{"compound": "Ca2Pd2Al", "space_group": "Immm", "method": "r2SCAN meta-GGA", "quadrupole coupling size (Pd) [MHz]": 173, "highest NQR line (Pd) [MHz]": 50.1, "field gradient Vzz (Al) [×10²¹ V/m²]": 2.85, "field gradient's asymmetry (Al)": 0.49, "quadrupole coupling size (Al) [MHz]": 10.1, "highest NQR line (Al) [MHz]": 2.91}
{"compound": "Cs2 Se6 Sr2 U1", "space_group": "C2/m", "method": "r2SCAN+rVV10", "quadrupole coupling size (Sr) [MHz]": 17.7, "highest NQR line (Sr) [MHz]": 2.94, "field gradient Vzz (U) [×10²¹ V/m²]": 1.11, "field gradient's asymmetry (U)": 0.61}
{"compound": "Al1 Bi1 Pd2", "space_group": "P4/mmm", "method": "r2SCAN meta-GGA", "quadrupole coupling size (Al) [MHz]": 3.32, "highest NQR line (Al) [MHz]": 0.996, "field gradient Vzz (Bi) [×10²¹ V/m²]": 11.2, "field gradient's asymmetry (Bi)": 0.00, "quadrupole coupling size (Bi) [MHz]": 114, "highest NQR line (Bi) [MHz]": 19.1}
{"compound": "Ba4InI2Br", "space_group": "P2/m", "method": "r2SCAN+rVV10", "quadrupole coupling size (Br) [MHz]": 33.3, "highest NQR line (Br) [MHz]": 17.8}